At the r2SCAN meta-GGA level, SrRuRhSi2 (I-4m2) shows a cell volume of 181.7 Å³, a number of atoms in the cell of 10 and a volume per atom of 18.17 Å³.
According to PET-OMat-S (machine-learned potential), BaCaCo2O5 (P4/mmm) has a conventional cell volume of 115.2 Å³ and a number of atoms in the cell of 9.